CuSc5S8 (F-43m)
functional: DFT-HSE06
clamped-ion dielectric permittivity ε(∞): 6.29
optical index n: 2.51
birefringence: 0.000
sub-bandgap reflectance: 0.185
clamped-ion polarisability: 45.0 Å³ per formula unit

SrMn(BO3)2 (R-3)
functional: r2SCAN+U and HSE06
clamped-ion dielectric permittivity ε(∞): 3.92
ε_ion: 6.14
optical index n: 1.98
birefringence: 0.311
sub-bandgap reflectance: 0.108
clamped-ion polarisability: 12.8 Å³ per formula unit

Sn4O(PO4)2 (P21/c)
functional: DFT-HSE06
clamped-ion dielectric permittivity ε(∞): 3.83
optical index n: 1.96
birefringence: 0.065
sub-bandgap reflectance: 0.105
clamped-ion polarisability: 28.3 Å³ per formula unit

CuFe2InSe4 (I-42m)
functional: r2SCAN+U and PBEsol+U
clamped-ion dielectric permittivity ε(∞): 9.65
ε_ion: 2.55
optical index n: 3.11
birefringence: 0.126
sub-bandgap reflectance: 0.263
clamped-ion polarisability: 34.3 Å³ per formula unit

AlTiO3 (P1)
functional: DFT-HSE06
clamped-ion dielectric permittivity ε(∞): 4.49
optical index n: 2.12
birefringence: 0.343
sub-bandgap reflectance: 0.129
clamped-ion polarisability: 6.19 Å³ per formula unit

double perovskite La2NiRuO6
functional: DFT-HSE06
clamped-ion dielectric permittivity ε(∞): 5.45
optical index n: 2.33
birefringence: 0.028
sub-bandgap reflectance: 0.160
clamped-ion polarisability: 17.6 Å³ per formula unit

MgHg2CdTe4 (I-42m)
functional: r2SCAN and r2SCAN+rVV10
clamped-ion dielectric permittivity ε(∞): 8.90
ε_ion: 5.84
optical index n: 2.98
birefringence: 0.055
sub-bandgap reflectance: 0.248
clamped-ion polarisability: 47.5 Å³ per formula unit

CaCo3(P2O7)2 (P21/c)
functional: DFT-HSE06
clamped-ion dielectric permittivity ε(∞): 2.91
optical index n: 1.71
birefringence: 0.025
sub-bandgap reflectance: 0.068
clamped-ion polarisability: 23.0 Å³ per formula unit

Ca(BH4)2 (P42/m)
functional: DFT-r2SCAN
clamped-ion dielectric permittivity ε(∞): 2.78
ε_ion: 6.02
optical index n: 1.67
birefringence: 0.032
sub-bandgap reflectance: 0.062
clamped-ion polarisability: 8.68 Å³ per formula unit

ZrSe2 (P21/m)
functional: DFT-r2SCAN
clamped-ion dielectric permittivity ε(∞): 11.6
ε_ion: 7.73
optical index n: 3.40
birefringence: 0.455
sub-bandgap reflectance: 0.298
clamped-ion polarisability: 13.2 Å³ per formula unit

monoclinic fergusonite-type holmium orthoniobate
functional: DFT-HSE06
clamped-ion dielectric permittivity ε(∞): 4.28
optical index n: 2.07
birefringence: 0.104
sub-bandgap reflectance: 0.121
clamped-ion polarisability: 9.07 Å³ per formula unit

Ba2LaBiO6 (C2/m)
functional: DFT-HSE06
clamped-ion dielectric permittivity ε(∞): 4.15
optical index n: 2.04
birefringence: 0.021
sub-bandgap reflectance: 0.117
clamped-ion polarisability: 20.8 Å³ per formula unit